Task: estimate the DFT-HSE06 result for Z-phase CrNbN.
Answer: calculated band gap 0.00 eV

Q: What does DFT (LDA) give for ScGeSbTe₄ (#160) ((0001) biaxial strain, ε = -1.5%)?
A: The density of states within about 0.2 eV of the Fermi level is 0.137 states/eV per atom, the energy relative to the unstrained cell is 3.340 meV/atom and the mean in-plane stress, positive in tension is -1.238 GPa.